| Compound | Space group | Method | Result |
|---|---|---|---|
| K2AgF3 | Immm | r²SCAN shifted to the HSE06 gap | refractive index at long wavelengths 1.52; electronic permittivity 2.30; refractive index at 589 nm 1.53; birefringence at long wavelengths 0.015; birefringence at 589 nm 0.018; Abbe number 59 |
| InGaAsP | R3m | HSE06 + spin-orbit coupling | undoped conductivity over relaxation time (300 K) 5.2e-06 ×10¹⁸ per Ω m s; undoped conductivity over relaxation time (600 K) 0.0058 ×10¹⁸ per Ω m s; undoped conductivity over relaxation time (900 K) 0.081 ×10¹⁸ per Ω m s |